Computed values

formula, symmetry, theory, result
triclinic Hf₃Zr₃O₂, P1, MACE-MPA-0 (machine-learned potential), cell volume 142.0 Å³; number of formula units Z 1
CdHgZn2S4, P3m1, PET-OMat-S+D3(BJ) (machine-learned potential), volume of the conventional unit cell 179.0 Å³; number of formula units Z 1
rhombohedral Ag₂S₃, R3̄m, r2SCAN+D3(BJ), "conventional cell volume (hexagonal axes, Z = 3) 262.9 Å³; volume per atom 17.53 Å³"
antifluorite Cu₂S, -, r2SCAN, cell volume V 169.1 Å³; number of atoms in the cell 12
orthorhombic Li₂MgZnSb₂, Pmc2₁, HSE06, volume of the unit cell 265.8 Å³; number of formula units Z 2
tetragonal LiAg₂AsS₄, I4̄2m, r2SCAN, unit cell volume (Z = 2) 356.2 Å³
monoclinic Ga₃AlN₂As₂, Cm, r2SCAN, volume of the unit cell 262.6 Å³; number of formula units Z 2
tetragonal Sn₃Si, P4̄m2, PBEsol+D3(BJ), volume of the conventional unit cell 121.3 Å³; number of formula units Z 1
trigonal Sr₂BeF₆, P3̄m1, HSE06, unit cell volume 103.1 Å³; number of formula units Z 1
orthorhombic MgCd₃S₂Te₂, Fmm2, r2SCAN, volume of the conventional unit cell 941.3 Å³; number of formula units Z 4; volume per atom 29.42 Å³
Ga8V7SbO24, C2/m, r2SCAN+U, volume of the unit cell 845.6 Å³; number of formula units Z 2
tetragonal Ta₃Si₄, I4/mmm, r2SCAN, volume of the unit cell 211.8 Å³; number of formula units Z 2